r2SCAN meta-GGA run on ZrTi3Fe2 [P4/mmm] finished: spectral width of the indefinite-permittivity range = 0.00 eV, average interband ε₂ between 800 and 2500 nm = 41
r2SCAN meta-GGA run on Pd8SbAs2 [C2/m] finished: spectral width of the indefinite-permittivity range = 0.00 eV, average interband ε₂ between 800 and 2500 nm = 35
r²SCAN+rVV10 run on Sr6Bi3O2 [I4/mmm] finished: spectral width of the indefinite-permittivity range = 0.00 eV, average interband ε₂ between 800 and 2500 nm = 4.5
r2SCAN meta-GGA run on Ba2Pt3CuSi4 [P-4m2] finished: spectral width of the indefinite-permittivity range = 0.00 eV, average interband ε₂ between 800 and 2500 nm = 33
r2SCAN meta-GGA run on FeCo2 [I4/mmm] finished: spectral width of the indefinite-permittivity range = 0.00 eV, average interband ε₂ between 800 and 2500 nm = 19
r2SCAN meta-GGA run on NiCu5Zn6 [Immm] finished: spectral width of the indefinite-permittivity range = 0.00 eV, average interband ε₂ between 800 and 2500 nm = 14
r2SCAN meta-GGA run on YCu10Zn2 [Fmmm] finished: spectral width of the indefinite-permittivity range = 0.00 eV, average interband ε₂ between 800 and 2500 nm = 57
r2SCAN meta-GGA run on Cu2PdSn [Pmmn] finished: spectral width of the indefinite-permittivity range = 0.00 eV, average interband ε₂ between 800 and 2500 nm = 22
r2SCAN meta-GGA run on Cu7Zn3 [C2/m] finished: spectral width of the indefinite-permittivity range = 0.00 eV, average interband ε₂ between 800 and 2500 nm = 7.6
r2SCAN meta-GGA run on Hf2Ir2Al [Immm] finished: spectral width of the indefinite-permittivity range = 0.00 eV, average interband ε₂ between 800 and 2500 nm = 33
r2SCAN meta-GGA run on ScMg2Pt [Cmcm] finished: spectral width of the indefinite-permittivity range = 0.00 eV, average interband ε₂ between 800 and 2500 nm = 38
r2SCAN meta-GGA run on Sc2Zn3In3 [P-6m2] finished: spectral width of the indefinite-permittivity range = 0.00 eV, average interband ε₂ between 800 and 2500 nm = 38
r2SCAN meta-GGA run on Hf4IrSi [P4/mcc] finished: spectral width of the indefinite-permittivity range = 0.00 eV, average interband ε₂ between 800 and 2500 nm = 43
r²SCAN+rVV10 run on La3AsTe2 [Immm] finished: spectral width of the indefinite-permittivity range = 0.00 eV, average interband ε₂ between 800 and 2500 nm = 4.5
r2SCAN meta-GGA run on BaCaAgAu [Amm2] finished: spectral width of the indefinite-permittivity range = 0.00 eV, average interband ε₂ between 800 and 2500 nm = 26
r2SCAN meta-GGA run on ordered Sc2ZnGa0.5Al0.5 [R-3m] finished: spectral width of the indefinite-permittivity range = 0.00 eV, average interband ε₂ between 800 and 2500 nm = 18
r2SCAN meta-GGA run on Ta3Nb4Mo2 [C2/m] finished: spectral width of the indefinite-permittivity range = 0.00 eV, average interband ε₂ between 800 and 2500 nm = 30
r2SCAN meta-GGA run on CaIrGeSi2 [I4mm] finished: spectral width of the indefinite-permittivity range = 0.00 eV, average interband ε₂ between 800 and 2500 nm = 43
r2SCAN meta-GGA run on In2Ga4Al [Cmmm] finished: spectral width of the indefinite-permittivity range = 0.00 eV, average interband ε₂ between 800 and 2500 nm = 99
r2SCAN meta-GGA run on La3Rh4Zn4 [Immm] finished: spectral width of the indefinite-permittivity range = 0.00 eV, average interband ε₂ between 800 and 2500 nm = 42
r2SCAN meta-GGA run on Sr2NiGa3Ge4 [P-4m2] finished: spectral width of the indefinite-permittivity range = 0.06 eV, average interband ε₂ between 800 and 2500 nm = 35
r2SCAN meta-GGA run on AgZn4Ga5 [C2/m] finished: spectral width of the indefinite-permittivity range = 0.00 eV, average interband ε₂ between 800 and 2500 nm = 78
r2SCAN meta-GGA run on TbZn2 [Imma] finished: spectral width of the indefinite-permittivity range = 0.00 eV, average interband ε₂ between 800 and 2500 nm = 38
r2SCAN meta-GGA run on Ba2Zn2In [Immm] finished: spectral width of the indefinite-permittivity range = 0.00 eV, average interband ε₂ between 800 and 2500 nm = 27
r²SCAN+rVV10 run on La8As3Se5 [R-3m] finished: spectral width of the indefinite-permittivity range = 0.00 eV, average interband ε₂ between 800 and 2500 nm = 1.3
r2SCAN meta-GGA run on Ni5Sb [Cmmm] finished: spectral width of the indefinite-permittivity range = 0.00 eV, average interband ε₂ between 800 and 2500 nm = 49
r2SCAN meta-GGA run on SrCa2MgPd [P4/mmm] finished: spectral width of the indefinite-permittivity range = 0.00 eV, average interband ε₂ between 800 and 2500 nm = 27
r2SCAN meta-GGA run on La2Ag2Zn3 [C2/m] finished: spectral width of the indefinite-permittivity range = 0.00 eV, average interband ε₂ between 800 and 2500 nm = 54
r2SCAN meta-GGA run on CaNiSi [P21/c] finished: spectral width of the indefinite-permittivity range = 0.00 eV, average interband ε₂ between 800 and 2500 nm = 33
r2SCAN meta-GGA run on Nb2MnPd [P4/mmm] finished: spectral width of the indefinite-permittivity range = 0.00 eV, average interband ε₂ between 800 and 2500 nm = 52
r2SCAN meta-GGA run on HfZr4Ag [P4/mmm] finished: spectral width of the indefinite-permittivity range = 0.00 eV, average interband ε₂ between 800 and 2500 nm = 47
r2SCAN meta-GGA run on ScPd3In2 [P-3m1] finished: spectral width of the indefinite-permittivity range = 0.00 eV, average interband ε₂ between 800 and 2500 nm = 30